First-principles data

We ran DFT-r2SCAN on Al₂Ir [I4₁/amd] and found that its unit cell volume is 186.3 Å³ and its number of formula units Z is 4.

We ran DFT-PBEsol on Zn₃As₂O₆ [Pbam] and found that its unit cell volume (Z = 4) is 691.2 Å³.

We ran DFT-r2SCAN on La₃Al [Pm-3m] and found that its unit cell volume is 123.9 Å³ and its number of atoms in the cell is 4.

We ran PET-OMAD-S (machine-learned potential) on NiCu₂Zn [P4/mmm] and found that its unit cell volume (Z = 1) is 45.61 Å³ and its volume per atom is 11.40 Å³.

When NbPtAl₂ [P4/mmm] is calculated with DFT-r2SCAN, the unit cell volume is 62.12 Å³ and the number of formula units Z is 1.

We ran optB88-vdW on HgZnSn₂O₆ [R3] and found that its unit cell volume (hexagonal axes) is 388.4 Å³, its number of formula units Z is 3 and its volume per atom is 12.95 Å³.

When MgSO₄ [I-4] is calculated with TPSS, the unit cell volume is 215.4 Å³ and the number of atoms in the cell is 12.

When CaCoSi₃ [Cmmm] is calculated with DFT-r2SCAN, the unit cell volume (20 atoms) is 333.0 Å³.

We ran DFT-r2SCAN on Li₃Ba₄Ge₃As₂ [Pmm2] and found that its unit cell volume is 331.9 Å³, its number of atoms in the cell is 12 and its volume per atom is 27.66 Å³.

When MgCd3Te4 [Amm2] is calculated with vdW-DF2, the unit cell volume (16 atoms) is 615.3 Å³ and the volume per atom is 38.45 Å³.

We ran DFT-PBEsol on GeTiCSn [P3m1] and found that its unit cell volume (4 atoms) is 72.68 Å³ and its volume per atom is 18.17 Å³.

We ran DFT-PBE on MnP-type NiSi and found that its unit cell volume (8 atoms) is 98.13 Å³.

When KPtCu [Imma] is calculated with r2SCAN+rVV10, the unit cell volume is 219.8 Å³ and the number of formula units Z is 4.

When HfMn₄Si₃ [Cmcm] is calculated with DFT-r2SCAN, the unit cell volume (Z = 4) is 428.8 Å³.

We ran SevenNet-0 (machine-learned potential) on TaNS [P2₁/c] and found that its unit cell volume is 162.1 Å³, its number of atoms in the cell is 12 and its volume per atom is 13.51 Å³.

We ran DFT-PBEsol on Na₂MnGeS₄ [I-4] and found that its unit cell volume is 365.5 Å³ and its number of atoms in the cell is 16.

When ScIn2YN4 [C2/m] is calculated with DFT (LDA), the unit cell volume is 199.0 Å³ and the number of atoms in the cell is 16.

When PoS [Cccm] is calculated with r2SCAN+rVV10, the unit cell volume (8 atoms) is 229.8 Å³.

We ran SCAN+rVV10 on Mg₄Ag₃In [P4/mmm] and found that its unit cell volume is 146.6 Å³ and its number of atoms in the cell is 8.

When Ni2AsBr [P-4m2] is calculated with DFT-PBEsol, the unit cell volume is 71.33 Å³ and the number of formula units Z is 1.

We ran DFT-r2SCAN on Mg5In [Amm2] and found that its unit cell volume is 271.3 Å³ and its number of atoms in the cell is 12.

When NiAuCuIn [F-43m] is calculated with DFT-r2SCAN, the unit cell volume (Z = 4) is 236.2 Å³ and the volume per atom is 14.76 Å³.

We ran r2SCAN+rVV10 on Rb₂Nb₃Cl₉ [C2/m] and found that its unit cell volume is 1462 Å³ and its number of formula units Z is 4.

We ran DFT-r2SCAN on LaCo₂Al [P6₃/mmc] and found that its unit cell volume is 158.4 Å³ and its number of formula units Z is 2.